Computed values

DFT-r2SCAN run on Fe2GaGe (space group Fm-3m) finished: volume of the unit cell (16 atoms) = 184.4 Å³, volume per atom = 11.53 Å³
PET-OMat-S (machine-learned potential) run on SrRh2B2 (space group Fddd) finished: unit-cell volume = 612.1 Å³, number of atoms in the cell = 40, volume per atom = 15.30 Å³
r²SCAN+D3(BJ) run on YInSe3 (space group P3m1) finished: unit cell volume (Z = 1) = 143.8 Å³
DFT-r2SCAN run on LiNbO2 (space group P63/mmc) finished: conventional cell volume = 76.16 Å³, number of formula units Z = 2
DFT-r2SCAN run on Y2RhZn (space group P4/mmm) finished: volume of the conventional unit cell (4 atoms) = 85.12 Å³, volume per atom = 21.28 Å³
PET-OMAD-S (machine-learned potential) run on LiCuGa2Te4 (space group I-4) finished: unit-cell volume = 446.0 Å³, number of formula units Z = 2, volume per atom = 27.88 Å³
PET-MAD-S 1.6 (machine-learned potential) run on Mg3SeTe2 (space group Imm2) finished: unit cell volume (Z = 2) = 372.9 Å³
r²SCAN+rVV10 run on A-type Y2O3 (space group P-3m1) finished: unit cell volume (5 atoms) = 67.05 Å³
DFT-r2SCAN run on Sm2Th3O9 (space group I-4m2) finished: cell volume (28 atoms) = 433.7 Å³
r²SCAN+rVV10 run on Na6Br5Cl (space group C2/m) finished: cell volume V = 599.0 Å³, number of formula units Z = 2, volume per atom = 24.96 Å³
HISS run on ScPt2In (space group I-4m2) finished: unit cell volume (8 atoms) = 137.7 Å³, volume per atom = 17.21 Å³
DFT-PBEsol run on Cs2ScAgF6 (space group Fm-3m) finished: volume of the conventional unit cell (Z = 4) = 710.2 Å³
DFT-r2SCAN run on KBeAsO4 (space group I-4) finished: volume of the conventional unit cell (Z = 2) = 194.6 Å³
SevenNet-l3i5 (machine-learned potential) run on Mg4SnPbO8 (space group F-43m) finished: unit cell volume (56 atoms) = 674.5 Å³
DFT-r2SCAN run on Ge2Sn2S3Se (space group R3m) (remark: doubtful: it relaxed to a cell whose proportions differ from the given one's by over 8%) finished: unit-cell volume (hexagonal axes) = 583.0 Å³, number of formula units Z = 3
r²SCAN+SOC run on ZrTaSi (space group P-62m) finished: volume of the unit cell (9 atoms) = 161.1 Å³
r²SCAN+U+rVV10 run on V2OBr3 (space group P21/m) finished: unit cell volume = 266.5 Å³, number of formula units Z = 2
PET-OMat-S (machine-learned potential) run on NaZnBi (space group P63mc) finished: volume of the unit cell = 153.8 Å³, number of formula units Z = 2, volume per atom = 25.64 Å³
DFT-r2SCAN run on CuAuZn2 (space group I4/mmm) finished: unit cell volume = 112.8 Å³, number of atoms in the cell = 8, volume per atom = 14.10 Å³
r²SCAN+rVV10 run on Hf5BeTe2 (space group I4/mcm) finished: unit cell volume = 630.4 Å³, number of formula units Z = 4, volume per atom = 19.70 Å³
SevenNet-l3i5 (machine-learned potential) run on Zr3O (space group P6322) finished: conventional cell volume = 145.6 Å³, number of formula units Z = 2
DFT-PBEsol run on 2H-SiGe finished: unit cell volume (4 atoms) = 85.66 Å³
DFT-r2SCAN run on CdIn (space group Cmcm) finished: unit cell volume = 192.8 Å³, number of atoms in the cell = 8
PBE+D3(BJ) run on Pb2CO2 (space group I-4m2) finished: cell volume V (10 atoms) = 164.0 Å³
WC run on YAgTe2 (space group P-3m1) finished: unit cell volume (Z = 1) = 109.8 Å³, volume per atom = 27.45 Å³
HISS run on Ti2W2C3 (space group C2/m) finished: cell volume (14 atoms) = 153.2 Å³, volume per atom = 10.94 Å³
DFT-r2SCAN run on Rb5AgP2 (space group Immm) finished: cell volume (Z = 2) = 622.9 Å³
HSE06+D3 run on Zn3Ga8O3N8HF (space group Pmn21) finished: unit-cell volume = 532.3 Å³, number of atoms in the cell = 48
DFT-r2SCAN run on TiPd5Pt6 (space group Immm) finished: unit-cell volume (24 atoms) = 360.7 Å³
PBE+D3(BJ) run on Nb3MoS5Se3 (space group Cm) finished: cell volume = 462.5 Å³, number of formula units Z = 2
PET-OMat-S (machine-learned potential) run on W3MoN4 (space group P3m1) finished: volume of the unit cell (8 atoms) = 95.22 Å³, volume per atom = 11.90 Å³
DFT-PBEsol run on Ti2V3Cu (space group R-3m) finished: unit cell volume (hexagonal axes, Z = 3) = 252.1 Å³